[r2SCAN + SOC] AuMgO2 (space group No. 65) (remark: The undoped crystal's own electrons and holes change the coefficient by 10 μV/K or more up to 10²⁰ per cm³ at 300 K, up to 10²⁰ at 600 K and up to 10²¹ at 900 K, and the second set's often at heavier doping and lower temperature too. Those values, of which some even have their sign reversed, hang on the overlap, and on giving electrons and holes the same relaxation time. r2SCAN can close a real gap. HSE06 gives these bands a gap of 0.37 eV): Seebeck coefficient Sc of the undoped material at 300 K = -21 μV/K, Seebeck coefficient Sc of the undoped material at 600 K = 6 μV/K, Seebeck coefficient Sc of the undoped material at 900 K = 34 μV/K
[HSE06 + SOC] HgCdTe2 (space group P3m1): Seebeck coefficient S of the undoped material at 300 K = -475 μV/K, Seebeck coefficient S of the undoped material at 600 K = -247 μV/K, Seebeck coefficient S of the undoped material at 900 K = -171 μV/K
[HSE06 + SOC] InAsS (space group No. 11): intrinsic Seebeck coefficient along the least conductive principal axis at 300 K = -190 μV/K, intrinsic Seebeck coefficient along the least conductive principal axis at 600 K = -206 μV/K, intrinsic Seebeck coefficient along the least conductive principal axis at 900 K = -180 μV/K
[HSE06 + SOC] Ag2La2O2TeSe (space group No. 99): Seebeck coefficient Sc of the undoped material at 900 K = -955 μV/K
[HSE06 + SOC] BiAuNa2 (space group No. 63): Seebeck coefficient Sc of the undoped material at 300 K = 70 μV/K, Seebeck coefficient Sc of the undoped material at 600 K = -1 μV/K, Seebeck coefficient Sc of the undoped material at 900 K = -37 μV/K
[r2SCAN + SOC] C4H6ClCuN10 (space group No. 13) (remark: The undoped crystal's own electrons and holes change the coefficient by 10 μV/K or more up to 10¹⁸ per cm³ at 300 K, up to 10²⁰ at 600 K and up to 10²⁰ at 900 K, and the second set's often at heavier doping and lower temperature too. Those values hang on the gap, and on giving electrons and holes the same relaxation time. r2SCAN usually makes a gap too narrow. HSE06 gives these bands a gap of 1.34 eV; The holes are so heavy that they may hop rather than move in bands, which the calculation assumes): Seebeck coefficient α (undoped, direction of maximum σ, T = 300 K) = 449 μV/K, Seebeck coefficient α (undoped, direction of maximum σ, T = 600 K) = 294 μV/K, Seebeck coefficient α (undoped, direction of maximum σ, T = 900 K) = 218 μV/K, undoped Seebeck coefficient along the second-best conducting direction at 300 K = -825 μV/K, undoped Seebeck coefficient along the second-best conducting direction at 600 K = -396 μV/K, undoped Seebeck coefficient along the second-best conducting direction at 900 K = -220 μV/K
[r2SCAN + SOC] Ca5As4 (space group No. 64) (remark: The undoped crystal's own electrons and holes change the coefficient by 10 μV/K or more up to 10¹⁹ per cm³ at 600 K and up to 10²⁰ at 900 K, and the second set's often at heavier doping and lower temperature too. Those values, of which some even have their sign reversed, hang on the gap, and on giving electrons and holes the same relaxation time. r2SCAN usually makes a gap too narrow. HSE06 gives these bands a gap of 0.80 eV): Seebeck tensor component Saa at 300 K without doping = 491 μV/K, Seebeck tensor component Saa at 600 K without doping = 310 μV/K, Seebeck tensor component Saa at 900 K without doping = 244 μV/K, Seebeck tensor component Sbb at 300 K without doping = -78 μV/K, Seebeck tensor component Sbb at 600 K without doping = -106 μV/K, Seebeck tensor component Sbb at 900 K without doping = -120 μV/K
[HSE06 + SOC] SnAu2BaSeS3 (space group No. 1): Seebeck coefficient α (undoped, direction of maximum σ, T = 900 K) = 304 μV/K, undoped Seebeck coefficient along the second-best conducting direction at 900 K = 65 μV/K, intrinsic Seebeck coefficient along the least conductive principal axis at 900 K = -470 μV/K
[r2SCAN + SOC] ZnBa2N2 (space group No. 139) (remark: The undoped crystal's own electrons and holes change the coefficient by 10 μV/K or more up to 10¹⁸ per cm³ at 600 K and up to 10¹⁹ at 900 K, and the second set's often at heavier doping and lower temperature too. Those values, of which some even have their sign reversed, hang on the gap, and on giving electrons and holes the same relaxation time. r2SCAN usually makes a gap too narrow. HSE06 gives these bands a gap of 1.21 eV): Seebeck coefficient S of the undoped material at 600 K = -151 μV/K, Seebeck coefficient S of the undoped material at 900 K = -126 μV/K
[r2SCAN + SOC] Sr2ZnPN (space group P21/m): Seebeck coefficient α (undoped, direction of maximum σ, T = 600 K) = 739 μV/K, Seebeck coefficient α (undoped, direction of maximum σ, T = 900 K) = 498 μV/K, undoped Seebeck coefficient along the second-best conducting direction at 600 K = -472 μV/K, undoped Seebeck coefficient along the second-best conducting direction at 900 K = -316 μV/K, intrinsic Seebeck coefficient along the least conductive principal axis at 600 K = -277 μV/K, intrinsic Seebeck coefficient along the least conductive principal axis at 900 K = -271 μV/K
[HSE06 + SOC] NbSe2Cl2 (space group No. 2): Seebeck coefficient S of the undoped material at 900 K = -314 μV/K
[r2SCAN + SOC] RhAgS2 (space group No. 166) (remark: The undoped crystal's own electrons and holes change the coefficient by 10 μV/K or more up to 10¹⁸ per cm³ at 600 K and up to 10¹⁹ at 900 K, and the second set's often at heavier doping and lower temperature too. Those values, of which some even have their sign reversed, hang on the gap, and on giving electrons and holes the same relaxation time. r2SCAN usually makes a gap too narrow. HSE06 gives these bands a gap of 1.64 eV): Seebeck coefficient S of the undoped material at 600 K = -526 μV/K, Seebeck coefficient S of the undoped material at 900 K = -372 μV/K